We ran r²SCAN shifted to the HSE06 gap on CsNa2NpF6 (R3) and found that its index of refraction at 589 nm for light polarized perpendicular to the c-axis is 1.52 and its RI at 589 nm (along c) is 1.53. When K2PtC2 (P-3m1) is calculated with r²SCAN shifted to the HSE06 gap, the index of refraction at 589 nm for light polarized perpendicular to the c-axis is 2.05 and the RI at 589 nm (along c) is 4.11.